Computed values

1. rutile GeO2 [P42/mnm]: DFT-r2SCAN unit cell volume 56.07 Å³, number of atoms in the cell 6, volume per atom 9.345 Å³
2. LaFeGeSi [Cmcm]: DFT-r2SCAN conventional cell volume 311.7 Å³, number of formula units Z 4